We ran r²SCAN+U on monoclinic Rb₂PuI₂Br₄ in C2/m and found that its electric field gradient V_zz at Rb is 0.46 ×10²¹ V/m², its η_Q(Rb) is 0.05, its abs(C_Q) for Rb is 1.48 MHz, its highest-frequency Rb NQR line is 0.742 MHz, its electric field gradient V_zz at I is 18.9 ×10²¹ V/m² and its η_Q(I) is 0.01.
When interstitial Ti in 2H-WSe2 in P63/mmc is calculated with r²SCAN+rVV10 with HSE06 band edges (remark: further charges may be stable), the charge-state transition level (2+/+) referenced to the VBM is 0.88 eV and the charge-state transition level (2+/+) under the CBM is 0.62 eV.